First-principles data

tetragonal YSi2(103)/trigonal CaMg2Sb2(0001) Schottky contact | r2SCAN+rVV10 with HSE06 band edges (remark: this method failed a lab check: a barrier's change between two metals on one substrate) | n-type SBH 0.900 eV | p-type SBH 0.275 eV
Ti(0001) on a β-silicon nitride-structured Si3N4(10−10) substrate | r2SCAN+rVV10 with HSE06 band edges | n-type SBH 2.81 eV
monoclinic TaAs2(100)/trigonal Si3N4(10-10) Schottky contact | r2SCAN+rVV10 with HSE06 band edges (remark: this method failed a lab check: a barrier's change between two metals on one substrate) | n-type SBH 4.13 eV | p-type SBH 2.01 eV
β-Mn-type Mo3Al2C(110)/cubic AgCl(110) Schottky contact | r2SCAN+rVV10 with HSE06 band edges (remark: this method failed a lab check: a barrier's change between two metals on one substrate) | n-type SBH 1.08 eV | p-type SBH 1.28 eV
Zr2Ni contact to AlGaSb2(001) | r2SCAN with HSE06 band edges (remark: this method failed its lab check) | n-type SBH 0.42 eV | p-type SBH 0.43 eV
Mg2Cu contact to Si(001) | r2SCAN with HSE06 band edges (remark: this method failed its lab check) | n-type SBH 0.45 eV | p-type SBH 0.67 eV
RhO2 contact to Ge(110) | r2SCAN with HSE06 band edges (remark: this method failed its lab check) | n-type SBH 0.81 eV | p-type SBH -0.16 eV
cubic YSb(100)/hexagonal GaN(10-10) Schottky contact | r2SCAN+rVV10 with HSE06 band edges (remark: this method failed a lab check: a barrier's change between two metals on one substrate) | n-type SBH 1.43 eV | p-type SBH 1.77 eV
Al(001) on AlF3(10−10) (rhombohedral trifluoride structure) | r2SCAN+rVV10 with HSE06 band edges | n-type SBH 2.09 eV
Ru(0001) on LaAlO3(11−20) (rhombohedral perovskite structure) | r2SCAN+rVV10 with HSE06 band edges | n-type SBH 1.79 eV
Re3B contact to AlN(10-10) | r2SCAN with HSE06 band edges (remark: this method failed its lab check) | n-type SBH 2.55 eV | p-type SBH 3.06 eV
bcc Cs(110)/rhombohedral RbSmO2(0001) Schottky contact | r2SCAN+rVV10 with HSE06 band edges (remark: this method failed a lab check: a barrier's change between two metals on one substrate; 4f levels left out) | n-type SBH 4.09 eV | p-type SBH 0.794 eV
hexagonal Sm(0001)/orthorhombic SiS2(100) Schottky contact | r2SCAN+rVV10 with HSE06 band edges (remark: this method failed a lab check: a barrier's change between two metals on one substrate; 4f levels left out) | n-type SBH 1.29 eV | p-type SBH 2.59 eV
monolayer TiS3 contacted by Ni(111) | r2SCAN+rVV10 with HSE06 band edges (remark: the sheet didn't stay whole; this method failed a lab check: a barrier's change between two contacts, against spectra) | n-type SBH 0.198 eV | p-type SBH 0.917 eV
Ti5Si3 on Cd2SeTe(001) | r2SCAN with HSE06 band edges (remark: this method failed a lab check: a barrier's change between two contacts on one III–V crystal; this method failed a lab check: a barrier's change between two nitrides or other such compounds on Si or Ge) | n-type SBH -0.14 eV | p-type SBH 1.23 eV
fcc Al(110)/trigonal La2O3(01-11) Schottky contact | r2SCAN+rVV10 with HSE06 band edges (remark: this method failed a lab check: a barrier's change between two metals on one substrate) | n-type SBH 1.48 eV | p-type SBH 3.79 eV
monolayer GaSe contacted by Ti(10-10) | r2SCAN+rVV10 with HSE06 band edges (remark: the sheet didn't stay whole; this method failed a lab check: a barrier's change between two contacts, against spectra) | n-type SBH 1.932 eV | p-type SBH 1.056 eV
TiN on Ge(111) | r2SCAN with HSE06 band edges (remark: this method failed its lab check) | n-type SBH 0.67 eV | p-type SBH -0.02 eV; vs experiment: TiN on Ge: Schottky barrier for electrons = 0.18 eV (n-type, sputtered, annealed at 350 C, 1 nm Ti-Ge-N interlayer), Schottky barrier for holes = 0.5 eV (p-type, sputtered, annealed at 350 C, 1 nm Ti-Ge-N interlayer)
C15 MgCu2(110)/rhombohedral SrCN2(01-12) Schottky contact | r2SCAN+rVV10 with HSE06 band edges (remark: this method failed a lab check: a barrier's change between two metals on one substrate) | n-type SBH 1.61 eV | p-type SBH 2.80 eV
substitutional N on the O site at the Pt(110)/β-Ga2O3(100) interface, 1.89×10¹⁴/cm² | DFT-r2SCAN (remark: a nearly equal site gives another shift; an idealized interface; this method failed its lab check on Si and Ge) | electron Schottky barrier height 1.01 eV | barrier height for hole injection from the contact 2.01 eV
Hf2Ga3 contact to GaN(000-1) | r2SCAN with HSE06 band edges (remark: this method failed its lab check) | n-type SBH 0.95 eV | p-type SBH 2.20 eV
Pd2B contact to Si(111) | r2SCAN with HSE06 band edges (remark: this method failed its lab check) | n-type SBH 0.62 eV | p-type SBH 0.50 eV
a-Sr0.9Hf0.1O1.1 on top of Ge | r2SCAN with hybrid band edges (remark: a learned potential made the glass; this method failed its lab check) | CBO (insulator relative to the semiconductor) 1.905 eV | VBO (semiconductor relative to the insulator) 1.825 eV
monolayer PtSe2 contacted by PtTe2 | r2SCAN+rVV10 with HSE06 band edges (remark: this method failed a lab check: a barrier's change between two contacts, against spectra) | n-type SBH 0.531 eV | p-type SBH 1.21 eV